Calculated properties

crystal & space group & case & functional & remark & theoretical energy gap between occupied and unoccupied states [eV] \\
\hline
vysotskite (PdS) & - & Cr atom occupying a Pd lattice site (Cr$_{Pd}$) (site 2 of 3), substitution level 1/16 & r2SCAN+rVV10 & - & 0.138 \\
HfPt$_{2}$S$_{3}$Se$_{3}$ & P3m1, no. 156 & P atom occupying a S lattice site (P$_{S}$) (site 1 of 3), substitution level 1/12 & r2SCAN+rVV10 & doubtful: the moment doesn't fit the electron count, so bands are partly filled on this k-mesh & 0.000 \\